Simulation summary

| compound | symmetry | system | functional | remark | absorption index k at 589 nm |
|---|---|---|---|---|---|
| orthorhombic Ni2PdPt2Co3 | Pmmm | ε_[001] = +2.4%, uniaxial | DFT (PBEsol) | doubtful: two programs disagree under PBEsol | 4.802 |